Simulation summary

| compound | symmetry | case | theory | remark | result | measured |
|---|---|---|---|---|---|---|
| spinel HgAl2S4 | - | - | r2SCAN+rVV10 | - | magnetization M 0.00 μB per atom | - |
| monoclinic K2CoCl4F2 | C2/m | - | r2SCAN+SOC | - | magnetocrystalline anisotropy constant 0.21 MJ/m³; magnetocrystalline anisotropy (MCA) 0.26 meV per magnetic atom | - |
| monoclinic AgPtH2Cl8 | C2/m | - | r2SCAN+rVV10 | - | electron occupation of the 4d subshell per silver atom 9.5; VBM-referenced center of mass of the occupied Ag 4d partial DOS -3.34 eV; electron occupation of the 5d subshell per platinum atom 8.0; VBM-referenced center of mass of the occupied Pt 5d partial DOS -3.87 eV; electron occupation of the 1s subshell per hydrogen atom 0.4; VBM-referenced center of mass of the occupied H 1s partial DOS -5.35 eV | - |
| orthorhombic Mo3CrC4 (100) surface | Imm2 | 7.1 Å film | DFT-PBEsol | - | electronic DOS in a window of about ±0.2 eV centered on the Fermi energy 0.507 states/eV per atom | - |
| monoclinic Li2CrVO4 | C2/m | at 300 K | r2SCAN+U | - | median group velocity of heat-carrying phonons along the direction of lowest thermal conductivity 3.3 km/s; median lifetime of heat-carrying phonons along the direction of lowest thermal conductivity 6.6 ps | - |
| Sr2CuInO3S | P4/nmm | holes | HSE06+SOC | - | thermopower S with 1e+18 carriers/cm³ at 600 K 662 μV/K; thermopower S with 1e+19 carriers/cm³ at 600 K 464 μV/K; thermopower S with 1e+20 carriers/cm³ at 600 K 266 μV/K; thermopower S with 1e+21 carriers/cm³ at 600 K 77 μV/K | - |
| Ag3CuRu2 | Amm2 | - | DFT-r2SCAN | - | mean atomic volume 15.5 Å³/atom | - |
| tetragonal Sc2PtZn | P4/mmm | - | DFT-r2SCAN | - | mean atomic volume 18.0 Å³/atom | - |
| tantalum in aluminum at 650 K | - | - | DFT-r2SCAN | - | excess volume per solute atom 1.89 Å3 | - |
| monoclinic Li2MnO3 | - | - | r2SCAN+U | - | shear modulus G 91.3 GPa; Young's modulus (Y) 221 GPa; Poisson ratio 0.21; density 3.93 g/cc; K 125 GPa; universal anisotropy 0.66 | density = 3.9 g/cm³ (monoclinic) |
| TiGe2 on GaP(001) | - | - | r2SCAN with HSE06 band edges | this method failed a lab check: a barrier's change between two contacts on one III–V crystal; this method failed a lab check: a barrier's change between two nitrides or other such compounds on Si or Ge | n-type Schottky barrier 1.14 eV; p-type Schottky barrier 1.10 eV | - |
| orthorhombic CaLaRhPd | Amm2 | - | DFT-r2SCAN | metallic, and in good metals electrons carry most of the heat | ratio of bulk to shear moduli (K/G) 2.77; longitudinal sound velocity vL 3.80 km/s; vt 1.88 km/s; vm 2.11 km/s; Debye temperature TD 219 K; minimal lattice thermal conductivity (k_min) 0.51 W m⁻¹ K⁻¹ | - |
| orthorhombic Pt3Bi2 | Ibam | - | DFT-HSE06 | - | calculated E_gap 0.00 eV | - |
| monoclinic Hg2(HF2)F4 | C2/m | - | DFT-r2SCAN | - | mean atomic volume 16.4 Å³/atom | - |
| triclinic La2MoO4(SeO3)2 | P-1 | - | DFT-r2SCAN | - | elastic constant C44 35.2 GPa; elastic constant C55 40.7 GPa; elastic constant C66 39.6 GPa; elastic constant C14 0.2 GPa; elastic constant C15 -6.2 GPa; elastic constant C16 12.6 GPa | - |
| trigonal yttrium oxycyanamide (Y2O2(CN2)) | P-3m1 | at 600 K | DFT-r2SCAN | - | median free path ℓ of the phonons that carry heat 9.7 nm; κ-weighted median phonon speed 3.4 km/s; median phonon lifetime (heat-carrying modes) 2.8 ps | - |
| InP(110)/Sc interface | - | - | DFT-r2SCAN | - | interfacial energy γ -3.32 J m⁻² | - |
| hexagonal NaGaSiO4 | P6_3 | - | DFT-r2SCAN | - | elastic constant C11 118 GPa; elastic constant C12 46.6 GPa; elastic constant C13 19.4 GPa; elastic constant C33 89.9 GPa; elastic constant C44 30.7 GPa | - |
| triclinic C22H24O16Pr2 | P-1 | - | r2SCAN+rVV10 | - | Bader partial charge averaged over Pr sites 2.36 e; Bader partial charge averaged over H sites 0.25 e; Bader partial charge averaged over C sites 0.45 e; Bader partial charge averaged over O sites -1.29 e | - |
| α-molybdenum disilicide | I4/mmm | - | DFT-r2SCAN | - | average phonon frequency of the Mo atoms 236 cm^-1; average phonon frequency of the Si atoms 323 cm^-1 | - |
| tetragonal MgCdHg2Se4 | I-42m | - | SOGGA11 | - | minimum optical phonon frequency ω_min at the Γ point (imaginary modes negative) 28.09 cm^-1 | - |
| hexagonal ScPdSn | P-62m | -1% uniaxial strain along [0001] | DFT-r2SCAN | - | electronic DOS in a window of about ±0.2 eV centered on the Fermi energy 0.314 states/eV per atom; elastic strain energy 0.497 meV/atom; uniaxial stress (+ tensile, − compressive) -0.732 GPa | - |
| Cu3Au-type CrPt3 | - | -1.5% biaxial strain in the (001) plane | DFT-HSE06 | - | electronic DOS in a window of about ±0.2 eV centered on the Fermi energy 0.642 states/eV per atom; spin polarization around the Fermi energy 18.14 %; maximum local spin moment 3.411 Bohr magnetons; elastic strain energy -6.480 meV/atom; average in-plane stress (tensile positive) -5.197 GPa | unstrained CrPt3 (Pm-3m): ordered moment = 2.22 μB (for Cr, 300 K, ordered alloy) |
| RuIr3Si2 | Pmc21 | - | DFT-r2SCAN | - | imaginary part of the interband dielectric function at 3 eV 20; imaginary part of the interband dielectric function at 5 eV 11 | - |